DFT results

Calculations on orthorhombic TaPt in No. 63 with GGA-PBEsol yield a unit cell volume (8 atoms) of 130.5 Å³ and a volume per atom of 16.31 Å³.

Calculations on h-ScN in No. 194 with GGA-PBE yield a unit cell volume (Z = 2) of 54.24 Å³.

Calculations on tetragonal Pd3PtSe4 in No. 84 with r²SCAN yield a unit cell volume (16 atoms) of 321.9 Å³.

Calculations on Cs16Hg7BeI8Br24 in Cm with HSEsol yield a unit cell volume (112 atoms) of 4722 Å³.

Calculations on Zn3CdHg2S6 in P1 with PET-OMat-S (machine-learned potential) yield a unit cell volume of 278.5 Å³, a number of atoms in the cell of 12 and a volume per atom of 23.21 Å³.

Calculations on orthorhombic BaZnO2 in No. 63 with HSE06 yield a unit cell volume of 248.2 Å³ and a number of atoms in the cell of 16.

With GGA-PBEsol, we obtain for trigonal BaIrSbO6 in No. 149 a unit cell volume (Z = 1) of 139.1 Å³.

With LDA, we obtain for cubic MgNi2Sb in No. 225 a unit cell volume of 222.0 Å³, a number of formula units Z of 4 and a volume per atom of 13.88 Å³.

Calculations on cubic MgYAu2 in No. 225 with LDA yield a unit cell volume (16 atoms) of 310.7 Å³ and a volume per atom of 19.42 Å³.

Calculations on Ti4C3N in Pm-3m with LDA yield a unit cell volume (8 atoms) of 75.89 Å³.

Calculations on In2Al5P6As in R3m with GGA-PBEsol yield a unit cell volume (hexagonal axes, Z = 3) of 930.0 Å³.

Calculations on orthorhombic SnCN2 in No. 33 with r²SCAN yield a unit cell volume (16 atoms) of 274.6 Å³.

Calculations on Cs2YNpS4 in P2/m with r²SCAN+rVV10 yield a unit cell volume (8 atoms) of 236.3 Å³ and a volume per atom of 29.54 Å³.

Calculations on tetragonal CdS in No. 136 with Stillinger-Weber (force field) yield a unit cell volume (Z = 4) of 218.5 Å³ and a volume per atom of 27.31 Å³.

Calculations on trigonal Si6GeC5 in No. 157 with PET-OMat-S (machine-learned potential) yield a unit cell volume (Z = 1) of 143.4 Å³ and a volume per atom of 11.95 Å³.

With GGA-PBE, we obtain for tetragonal WMoO5 in No. 107 a unit cell volume of 250.1 Å³, a number of atoms in the cell of 14 and a volume per atom of 17.87 Å³.

With SevenNet-l3i5 (machine-learned potential), we obtain for tetragonal Fe4Ir3Ni in No. 139 (remark: not the ground state; doubtful: it relaxed to a cell whose proportions differ from the given one's by over 8%) a unit cell volume of 213.7 Å³ and a number of formula units Z of 2.

With r²SCAN, we obtain for tetragonal ScTiGa2 in No. 123 a unit cell volume (4 atoms) of 67.52 Å³ and a volume per atom of 16.88 Å³.

With PET-OMat-S (machine-learned potential), we obtain for tetragonal LuCrAsS in No. 129 (remark: doubtful: it relaxed to a cell whose proportions differ from the given one's by over 8%) a unit cell volume of 160.5 Å³ and a number of atoms in the cell of 8.

With r²SCAN, we obtain for monoclinic Ba3O2(PO4) in No. 8 a unit cell volume of 765.2 Å³ and a number of atoms in the cell of 40.

With r²SCAN, we obtain for CoIn2 in P-1 a unit cell volume of 444.7 Å³ and a number of formula units Z of 8.

Calculations on monoclinic Ba3Cu2Ga3 in No. 12 with r²SCAN yield a unit cell volume (16 atoms) of 457.1 Å³.

With r²SCAN, we obtain for Pd6Zn5Al in Immm a unit cell volume (Z = 2) of 335.0 Å³.

With LDA, we obtain for dhcp Pd in P63/mmc a unit cell volume (4 atoms) of 56.84 Å³ and a volume per atom of 14.21 Å³.